Crystal	Space group	Method	Remark	Result
Ti2MoCu	P4/mmm	MS1	-	unit cell volume (Z = 1) 60.29 Å³; volume per atom 15.07 Å³
quartz-type germanium dioxide	-	r²SCAN+rVV10	-	unit-cell volume (9 atoms) 118.6 Å³
CoRhAs<sub>2</sub>	P-3m1, No. 164	PET-OMat-S (machine-learned potential)	-	cell volume V (4 atoms) 60.39 Å³; volume per atom 15.10 Å³
ordered Cs<sub>1.5</sub>K<sub>0.5</sub>S	P-4m2, No. 115	DFT (LDA)	-	unit cell volume 230.6 Å³; number of atoms in the cell 6
HoAuCd	P-62m, No. 189	DFT (r2SCAN)	-	volume of the unit cell 199.8 Å³; number of formula units Z 3
Cu<sub>2</sub>ZnGeTe<sub>2</sub>S<sub>2</sub>	Fmm2, No. 42	SevenNet-0 (machine-learned potential)	-	cell volume 745.9 Å³; number of atoms in the cell 32
Cu<sub>4</sub>CoSi<sub>2</sub>S<sub>7</sub>	C2, No. 5	DFT (PBEsol)	not the ground state	unit cell volume (28 atoms) 474.8 Å³; volume per atom 16.96 Å³
ScAlTiO<sub>5</sub>	Pnnm, No. 58	DFT (r2SCAN)	-	unit cell volume 419.2 Å³; number of atoms in the cell 32; volume per atom 13.10 Å³
CsRbLu<sub>2</sub>Se<sub>4</sub>	P1, No. 1	SevenNet-l3i5 (machine-learned potential)	-	unit cell volume (24 atoms) 743.9 Å³
Sn4PbGe3	Pm	DFT (PBEsol)	-	unit cell volume 246.4 Å³; number of formula units Z 1
SnSi<sub>2</sub>	P3m1, No. 156	CHGNet 0.3.0 (machine-learned potential)	-	unit cell volume 151.4 Å³; number of atoms in the cell 6
LiLuOS	P4/nmm	DFT (r2SCAN)	-	volume of the conventional unit cell 120.1 Å³; number of atoms in the cell 8